DFT results

[r²SCAN] cubic Zn3MnSe4 (#215): 3d orbital population per Zn atom (occupied states) = 10, band center ε_3d − E_VBM of occupied Zn states = -6.72 eV, 3d orbital population per Mn atom (occupied states) = 5.4, band center ε_3d − E_VBM of occupied Mn states = -2.55 eV, 4p orbital population per Se atom (occupied states) = 5.0, band center ε_4p − E_VBM of occupied Se states = -2.52 eV
[r²SCAN] hexagonal Zr5ZnBi3 (#193): 4d orbital population per Zr atom (occupied states) = 3.4, centroid of the occupied Zr 4d PDOS (EF = 0) = -1.94 eV, 3d orbital population per Zn atom (occupied states) = 9.9, centroid of the occupied Zn 3d PDOS (EF = 0) = -7.40 eV, 6s orbital population per Bi atom (occupied states) = 1.6, centroid of the occupied Bi 6s PDOS (EF = 0) = -11.89 eV
[r²SCAN] KVO2(SeO4)·H2O (P21/c): 4p orbital population per Se atom (occupied states) = 1.4, band center ε_4p − E_VBM of occupied Se states = -5.63 eV, 2p orbital population per O atom (occupied states) = 4.8, band center ε_2p − E_VBM of occupied O states = -2.36 eV
[r²SCAN+rVV10] C16H28N2O10PtS4 (P-1): 2p orbital population per C atom (occupied states) = 2.5, band center ε_2p − E_VBM of occupied C states = -5.77 eV, 2p orbital population per O atom (occupied states) = 4.7, band center ε_2p − E_VBM of occupied O states = -4.64 eV, 3p orbital population per S atom (occupied states) = 4.2, band center ε_3p − E_VBM of occupied S states = -2.90 eV
[r²SCAN] tetragonal Mg2MoPt9 (#123): 4d orbital population per Mo atom (occupied states) = 5.1, centroid of the occupied Mo 4d PDOS (EF = 0) = -3.57 eV, 5d orbital population per Pt atom (occupied states) = 9.0, centroid of the occupied Pt 5d PDOS (EF = 0) = -3.56 eV
[r²SCAN+rVV10] C5H4INO (P21/c): 2p orbital population per C atom (occupied states) = 2.6, band center ε_2p − E_VBM of occupied C states = -4.97 eV, 1s orbital population per H atom (occupied states) = 0.7, band center ε_1s − E_VBM of occupied H states = -6.94 eV, 2p orbital population per O atom (occupied states) = 4.6, band center ε_2p − E_VBM of occupied O states = -3.67 eV
[r²SCAN] monoclinic CuAlGe2S6 (#15): 3d orbital population per Cu atom (occupied states) = 9.7, band center ε_3d − E_VBM of occupied Cu states = -1.37 eV, 3p orbital population per Al atom (occupied states) = 1.6, 4s orbital population per Ge atom (occupied states) = 1.2, band center ε_4s − E_VBM of occupied Ge states = -10.52 eV, 4p orbital population per Ge atom (occupied states) = 2.1
[r²SCAN] monoclinic LuTa3O9 (#11): 5d orbital population per Lu atom (occupied states) = 1.1, band center ε_5d − E_VBM of occupied Lu states = -2.91 eV, 4f orbital population per Lu atom (occupied states) = 14, band center ε_4f − E_VBM of occupied Lu states = -2.01 eV, 5d orbital population per Ta atom (occupied states) = 2.3, band center ε_5d − E_VBM of occupied Ta states = -3.60 eV
[r²SCAN] orthorhombic PdPt2Zn8 (#71): 4d orbital population per Pd atom (occupied states) = 9.6, centroid of the occupied Pd 4d PDOS (EF = 0) = -3.56 eV, 5d orbital population per Pt atom (occupied states) = 9.4, centroid of the occupied Pt 5d PDOS (EF = 0) = -3.65 eV, 3d orbital population per Zn atom (occupied states) = 10, centroid of the occupied Zn 3d PDOS (EF = 0) = -7.62 eV
[r²SCAN] tetragonal CePd2GeSi (#107): 4s orbital population per Ge atom (occupied states) = 1.3, centroid of the occupied Ge 4s PDOS (EF = 0) = -9.06 eV, 4p orbital population per Ge atom (occupied states) = 2.9, centroid of the occupied Ge 4p PDOS (EF = 0) = -3.13 eV, 3p orbital population per Si atom (occupied states) = 2.8, centroid of the occupied Si 3p PDOS (EF = 0) = -3.38 eV
[r²SCAN] orthorhombic Mg3In2Al (#65): 5s orbital population per In atom (occupied states) = 1.4, centroid of the occupied In 5s PDOS (EF = 0) = -5.55 eV, 5p orbital population per In atom (occupied states) = 2.8, centroid of the occupied In 5p PDOS (EF = 0) = -3.07 eV, 3p orbital population per Al atom (occupied states) = 2.8, centroid of the occupied Al 3p PDOS (EF = 0) = -3.04 eV
[r²SCAN+rVV10] monoclinic Ba2Zn2As3 (#12): 5p orbital population per Ba atom (occupied states) = 6.0, band center ε_5p − E_VBM of occupied Ba states = -13.64 eV, 3d orbital population per Zn atom (occupied states) = 10, band center ε_3d − E_VBM of occupied Zn states = -7.43 eV, 4s orbital population per As atom (occupied states) = 1.8, band center ε_4s − E_VBM of occupied As states = -10.63 eV
[r²SCAN] LiEuSiO4 (P21/c): 5d orbital population per Eu atom (occupied states) = 1.1, band center ε_5d − E_VBM of occupied Eu states = -3.05 eV, 4f orbital population per Eu atom (occupied states) = 6.2, band center ε_4f − E_VBM of occupied Eu states = -0.79 eV, 3p orbital population per Si atom (occupied states) = 0.9, band center ε_3p − E_VBM of occupied Si states = -4.04 eV
[r²SCAN+U] triclinic Li2PbPuCl8 (#2): 3p orbital population per Cl atom (occupied states) = 5.4, band center ε_3p − E_VBM of occupied Cl states = -1.79 eV
[r²SCAN] cubic SrAg4Bi (#216): 4d orbital population per Ag atom (occupied states) = 9.9, centroid of the occupied Ag 4d PDOS (EF = 0) = -4.91 eV, 6s orbital population per Bi atom (occupied states) = 1.9, centroid of the occupied Bi 6s PDOS (EF = 0) = -11.00 eV, 6p orbital population per Bi atom (occupied states) = 4.1, centroid of the occupied Bi 6p PDOS (EF = 0) = -2.61 eV
[r²SCAN+rVV10] monoclinic CaAcAgTe3 (#11): 4d orbital population per Ag atom (occupied states) = 9.9, band center ε_4d − E_VBM of occupied Ag states = -4.16 eV, 6d orbital population per Ac atom (occupied states) = 1.9, 5f orbital population per Ac atom (occupied states) = 0.5, band center ε_5f − E_VBM of occupied Ac states = -2.79 eV, 5s orbital population per Te atom (occupied states) = 1.7
[r²SCAN] TaNi7As2 (I4/mmm): 5d orbital population per Ta atom (occupied states) = 4.1, centroid of the occupied Ta 5d PDOS (EF = 0) = -3.93 eV, 3d orbital population per Ni atom (occupied states) = 8.8, centroid of the occupied Ni 3d PDOS (EF = 0) = -2.60 eV, 4s orbital population per As atom (occupied states) = 1.6, centroid of the occupied As 4s PDOS (EF = 0) = -12.84 eV
[r²SCAN+rVV10] monoclinic Li2CePaTe4 (#10): 5s orbital population per Te atom (occupied states) = 1.7, centroid of the occupied Te 5s PDOS (EF = 0) = -11.59 eV, 5p orbital population per Te atom (occupied states) = 4.6, centroid of the occupied Te 5p PDOS (EF = 0) = -3.23 eV
[r²SCAN] orthorhombic CsZnAcF6 (#74): 5f orbital population per Ac atom (occupied states) = 0.4, band center ε_5f − E_VBM of occupied Ac states = -2.73 eV, 2p orbital population per F atom (occupied states) = 5.7, band center ε_2p − E_VBM of occupied F states = -2.43 eV
[r²SCAN] orthorhombic ZrNi2Cu (#59): 4d orbital population per Zr atom (occupied states) = 3.3, centroid of the occupied Zr 4d PDOS (EF = 0) = -2.75 eV, 3d orbital population per Ni atom (occupied states) = 8.9, centroid of the occupied Ni 3d PDOS (EF = 0) = -1.92 eV, 3d orbital population per Cu atom (occupied states) = 9.7, centroid of the occupied Cu 3d PDOS (EF = 0) = -3.40 eV
[r²SCAN] hexagonal CeCuPb (#194): 5d orbital population per Ce atom (occupied states) = 2.0, centroid of the occupied Ce 5d PDOS (EF = 0) = -2.26 eV, 4f orbital population per Ce atom (occupied states) = 1.2, centroid of the occupied Ce 4f PDOS (EF = 0) = -0.43 eV, 3d orbital population per Cu atom (occupied states) = 9.7, centroid of the occupied Cu 3d PDOS (EF = 0) = -3.00 eV
[r²SCAN] tetragonal Sm2Re3Si5 (#128): 5d orbital population per Sm atom (occupied states) = 2.4, centroid of the occupied Sm 5d PDOS (EF = 0) = -2.93 eV, 5d orbital population per Re atom (occupied states) = 6.2, centroid of the occupied Re 5d PDOS (EF = 0) = -2.73 eV, 3p orbital population per Si atom (occupied states) = 2.7, centroid of the occupied Si 3p PDOS (EF = 0) = -3.96 eV
[r²SCAN] triclinic La3RuZn (#2): 5d orbital population per La atom (occupied states) = 2.3, centroid of the occupied La 5d PDOS (EF = 0) = -1.60 eV, 4f orbital population per La atom (occupied states) = 0.2, centroid of the occupied La 4f PDOS (EF = 0) = -1.48 eV, 4d orbital population per Ru atom (occupied states) = 7.4, centroid of the occupied Ru 4d PDOS (EF = 0) = -2.17 eV
[r²SCAN] Hg3(AsO4)2 (P21/c): 5d orbital population per Hg atom (occupied states) = 9.8, band center ε_5d − E_VBM of occupied Hg states = -4.74 eV, 4s orbital population per As atom (occupied states) = 0.5, band center ε_4s − E_VBM of occupied As states = -8.61 eV, 4p orbital population per As atom (occupied states) = 1.2, band center ε_4p − E_VBM of occupied As states = -4.67 eV
[r²SCAN] tetragonal HfRuPdGa (#119): 4s orbital population per Ga atom (occupied states) = 1.1, centroid of the occupied Ga 4s PDOS (EF = 0) = -7.30 eV, 4p orbital population per Ga atom (occupied states) = 2.3, centroid of the occupied Ga 4p PDOS (EF = 0) = -3.64 eV
[r²SCAN] monoclinic Na2Cr3Te2Se4 (#12): 4p orbital population per Se atom (occupied states) = 4.7, centroid of the occupied Se 4p PDOS (EF = 0) = -2.70 eV
[r²SCAN] ScPtGaGe (Cmc21): 4p orbital population per Ga atom (occupied states) = 2.4, centroid of the occupied Ga 4p PDOS (EF = 0) = -4.29 eV, 4s orbital population per Ge atom (occupied states) = 1.3, centroid of the occupied Ge 4s PDOS (EF = 0) = -9.76 eV, 4p orbital population per Ge atom (occupied states) = 2.9, centroid of the occupied Ge 4p PDOS (EF = 0) = -4.41 eV
[r²SCAN+rVV10] monoclinic C24H22Mn3N28 (#5): 3d orbital population per Mn atom (occupied states) = 5.2, band center ε_3d − E_VBM of occupied Mn states = -2.29 eV, 2p orbital population per C atom (occupied states) = 2.5, band center ε_2p − E_VBM of occupied C states = -6.36 eV, 2p orbital population per N atom (occupied states) = 3.3, band center ε_2p − E_VBM of occupied N states = -5.75 eV
[r²SCAN] hexagonal CuTaS2 (#186): 3d orbital population per Cu atom (occupied states) = 9.7, centroid of the occupied Cu 3d PDOS (EF = 0) = -3.76 eV, 5d orbital population per Ta atom (occupied states) = 4.1, centroid of the occupied Ta 5d PDOS (EF = 0) = -4.37 eV, 3p orbital population per S atom (occupied states) = 4.6, centroid of the occupied S 3p PDOS (EF = 0) = -5.99 eV
[r²SCAN+rVV10] tetragonal ZnMnAl4Se8 (#81): 3d orbital population per Zn atom (occupied states) = 10, band center ε_3d − E_VBM of occupied Zn states = -6.31 eV, 3d orbital population per Mn atom (occupied states) = 5.3, band center ε_3d − E_VBM of occupied Mn states = -2.38 eV, 3p orbital population per Al atom (occupied states) = 1.7, 4p orbital population per Se atom (occupied states) = 4.7
[r²SCAN] orthorhombic La2Pd3In5 (#36): 5d orbital population per La atom (occupied states) = 2.2, centroid of the occupied La 5d PDOS (EF = 0) = -2.37 eV, 4f orbital population per La atom (occupied states) = 0.2, centroid of the occupied La 4f PDOS (EF = 0) = -1.65 eV, 4d orbital population per Pd atom (occupied states) = 9.3, centroid of the occupied Pd 4d PDOS (EF = 0) = -3.19 eV
[r²SCAN] tetragonal Ti2NbRh (#123): 3d orbital population per Ti atom (occupied states) = 2.8, centroid of the occupied Ti 3d PDOS (EF = 0) = -1.81 eV, 4d orbital population per Nb atom (occupied states) = 4.5, centroid of the occupied Nb 4d PDOS (EF = 0) = -1.71 eV, 4d orbital population per Rh atom (occupied states) = 8.3, centroid of the occupied Rh 4d PDOS (EF = 0) = -3.33 eV